BLYP gives L12 IrMn3 a heat of formation of -0.2 eV atom⁻¹.